| compound | symmetry | method | result |
|---|---|---|---|
| Ag2Ga2S3Se | R3m, #160 | r2SCAN+D3(BJ) | cell volume V (hexagonal axes) 565.1 Å³; number of atoms in the cell 24 |
| barium molybdenum antimonide (BaMoSb2) | I4/mmm, #139 | SevenNet-l3i5 (machine-learned potential) | cell volume V (16 atoms) 498.9 Å³ |
| mercury zinc telluride (HgZnTe2) | I-42d, #122 | PET-OMAD-S (machine-learned potential) | cell volume V 497.1 Å³; number of formula units Z 4 |
| Si5C4Ge | Imm2, #44 | PBEsol | cell volume V 237.4 Å³; number of formula units Z 2; volume per atom 11.87 Å³ |
| LaNi2B2 | C2/c | r2SCAN | cell volume V 262.4 Å³; number of formula units Z 4 |
| intermetallic Ag5AuSn2 | Pmm2, #25 | PET-OMat-S (machine-learned potential) | cell volume V 155.5 Å³; number of formula units Z 1 |
| intermetallic Ni2CuIn4 | R-3m, #166 | r2SCAN+rVV10 | cell volume V (hexagonal axes, 21 atoms) 387.5 Å³; volume per atom 18.45 Å³ |
| bismuth cobalt oxide (Bi2CoO5) | C2/m, #12 | r2SCAN+U+rVV10 | cell volume V (16 atoms) 201.4 Å³ |
| barium gallium tin nitride (Ba2GaSnN) | P21/m, #11 | r2SCAN+rVV10 | cell volume V 290.3 Å³; number of atoms in the cell 10 |
| α-quartz silicon(IV) oxide | - | PET-MAD-S 1.6 (machine-learned potential) | cell volume V (9 atoms) 113.9 Å³ |
| intermetallic IrCoRhAl4 | Amm2, #38 | r2SCAN | cell volume V (14 atoms) 197.4 Å³ |
| Cd5OS4 | I-4m2, #119 | HSE06 | cell volume V (20 atoms) 465.2 Å³ |
| LiGeBO4 | I-4, #82 | r2SCAN | cell volume V (14 atoms) 139.6 Å³ |
| intermetallic MnFe4Ni3 | Pmm2, #25 | MEAM (force field) | cell volume V 93.28 Å³; number of formula units Z 1 |
| aluminum zirconium fluoride (AlZrF6) | Fm-3m, #225 | PBE | cell volume V 497.9 Å³; number of atoms in the cell 32 |
| YCu2P2 | P4/nmm | PBEsol | cell volume V 151.9 Å³; number of atoms in the cell 10 |
| KNa2NiO2 | I4/mmm | r2SCAN | cell volume V (12 atoms) 192.8 Å³ |
| manganese cobalt silicide (MnCoSi4) | C2/m, #12 | r2SCAN | cell volume V (Z = 8) 596.2 Å³ |
| ZrTe2 (zirconium(IV) telluride) | P-3m1, #164 | LDA | cell volume V 83.04 Å³; number of atoms in the cell 3 |
| Rh (elemental rhodium) | P63/mmc, #194 | PBEsol | cell volume V (4 atoms) 54.09 Å³ |
| KAsF6 (potassium hexafluoroarsenate(V)) | R-3, #148 | PBEsol | cell volume V (hexagonal axes) 411.0 Å³; number of formula units Z 3 |
| erbium platinum silicide (ErPt2Si2) | I4/mmm, #139 | r2SCAN | cell volume V (10 atoms) 173.9 Å³ |
| SiC (carborundum) | P-3m1, #164 | r2SCAN | cell volume V (Z = 12) 250.3 Å³ |
| sodium gold oxide (Na3AuO2) | P42/mnm, #136 | HSE06 | cell volume V 431.1 Å³; number of formula units Z 4 |